{"formula": "CuK2Br3", "sg": "Pnma, orthorhombic", "xc": "r2SCAN+rVV10", "unit cell volume (Z = 4) [Å³]": 693.8, "volume per atom [Å³]": 28.91}
{"formula": "HgCd2Se2Te", "sg": "Imm2, orthorhombic", "xc": "PBEsol+D3", "volume of the conventional unit cell (Z = 2) [Å³]": 347.1, "volume per atom [Å³]": 28.93}
{"formula": "Ca3Si5Ge", "sg": "R3, rhombohedral", "xc": "PBE", "conventional cell volume (hexagonal axes, 27 atoms) [Å³]": 594.2}
{"formula": "Sn8Sb3", "sg": "R-3m, rhombohedral", "xc": "r2SCAN+rVV10", "volume of the unit cell (hexagonal axes, 33 atoms) [Å³]": 936.9}
{"formula": "GaW", "sg": "Cmcm, orthorhombic", "xc": "HSE06", "volume of the conventional unit cell (8 atoms) [Å³]": 121.4, "volume per atom [Å³]": 15.18}
{"formula": "TaRh2", "sg": "Cmmm", "xc": "PBEsol", "cell volume (12 atoms) [Å³]": 176.2}
{"formula": "MnC4N6", "sg": "P4_2/mnm, tetragonal", "xc": "r²SCAN", "unit-cell volume [Å³]": 364.5, "number of formula units Z": 2}
{"formula": "Co8Ta", "sg": "I4/mmm, tetragonal", "xc": "r2SCAN+rVV10", "cell volume V (Z = 2) [Å³]": 202.8}
{"formula": "LiAlC", "sg": "F-43m", "xc": "r2SCAN+rVV10", "volume of the unit cell [Å³]": 116.8, "number of formula units Z": 4}
{"formula": "TiNb2C2", "sg": "C2/c", "xc": "r²SCAN", "unit cell volume (Z = 4) [Å³]": 257.8}
{"formula": "AlSiO5B", "sg": "Pca2_1, orthorhombic", "xc": "r2SCAN+rVV10", "conventional cell volume (Z = 4) [Å³]": 332.8, "volume per atom [Å³]": 10.40}
{"formula": "Au6Pd5Ca", "sg": "Cmmm, orthorhombic", "xc": "r²SCAN", "unit-cell volume [Å³]": 405.6, "number of formula units Z": 2, "volume per atom [Å³]": 16.90}
{"formula": "YBiC3N6", "sg": "R3c", "xc": "MACE-MPA-0 (machine-learned potential)", "unit cell volume (hexagonal axes, Z = 6) [Å³]": 1114}
{"formula": "orthorhombic PdS2", "xc": "PBEsol", "conventional cell volume [Å³]": 226.8, "number of formula units Z": 4}
{"formula": "LaPb2TaO6", "sg": "I4/m", "xc": "MACE-MPA-0 (machine-learned potential)", "unit-cell volume [Å³]": 314.1, "number of atoms in the cell": 20}
{"formula": "BaLi2SiS4", "sg": "I-42m, tetragonal", "xc": "r2SCAN+rVV10", "unit cell volume (Z = 2) [Å³]": 346.9, "volume per atom [Å³]": 21.68}
{"formula": "Ba6O", "sg": "R-3, rhombohedral", "xc": "r2SCAN+rVV10", "unit-cell volume (hexagonal axes, Z = 3) [Å³]": 1038}
{"formula": "Pd2ZnAl", "sg": "Fm-3m", "xc": "AM05", "cell volume (16 atoms) [Å³]": 220.9}
{"formula": "V2Ta2C3", "sg": "C2/m, monoclinic", "xc": "r²SCAN", "volume of the conventional unit cell (14 atoms) [Å³]": 157.9}
{"formula": "MoFeLiO4", "sg": "Imma, orthorhombic", "xc": "r2SCAN+U", "volume of the unit cell [Å³]": 302.7, "number of formula units Z": 4}
{"formula": "GaNi2La", "sg": "R-3m, rhombohedral", "xc": "vdW-DF2", "volume of the conventional unit cell (hexagonal axes) [Å³]": 238.9, "number of atoms in the cell": 12, "volume per atom [Å³]": 19.91}
{"formula": "CdSiBi2", "sg": "I-42d, tetragonal", "xc": "r2SCAN+rVV10", "cell volume V [Å³]": 529.3, "number of formula units Z": 4, "volume per atom [Å³]": 33.08}
{"formula": "HfGeSi4N8", "sg": "Pm, monoclinic", "xc": "PBE", "cell volume V [Å³]": 168.3, "number of atoms in the cell": 14}
{"formula": "MgCs4Ge3Cl12", "sg": "R3m, rhombohedral", "xc": "r2SCAN+rVV10", "unit cell volume (hexagonal axes) [Å³]": 1701, "number of formula units Z": 3}
{"formula": "WPd3", "sg": "P63/mmc", "xc": "r²SCAN", "conventional cell volume [Å³]": 118.9, "number of formula units Z": 2}
{"formula": "BiSbTe3", "sg": "C2/m, monoclinic", "xc": "PBE+D3(BJ)", "unit cell volume [Å³]": 651.2, "number of formula units Z": 4}
{"formula": "rutile HfO2", "sg": "P4_2/mnm, tetragonal", "xc": "CHGNet 0.3.0 (machine-learned potential)", "unit cell volume (6 atoms) [Å³]": 76.33}
{"formula": "matlockite (PbFCl)", "sg": "P4/nmm, tetragonal", "xc": "r²SCAN", "unit cell volume [Å³]": 122.5, "number of atoms in the cell": 6}
{"formula": "W2Ni3Pt4", "sg": "C2/m", "xc": "r²SCAN", "unit-cell volume [Å³]": 246.4, "number of formula units Z": 2}
{"formula": "BaRb3H5", "sg": "P6_3/mmc, hexagonal", "xc": "LDA", "unit cell volume (Z = 2) [Å³]": 391.1, "volume per atom [Å³]": 21.73}
{"formula": "Na2SO4", "sg": "I-42m, tetragonal", "xc": "HSE06", "cell volume V (Z = 2) [Å³]": 226.4, "volume per atom [Å³]": 16.17}
{"formula": "Sc2LiF7", "sg": "P4/mbm, tetragonal", "xc": "r²SCAN", "conventional cell volume (20 atoms) [Å³]": 267.4, "volume per atom [Å³]": 13.37}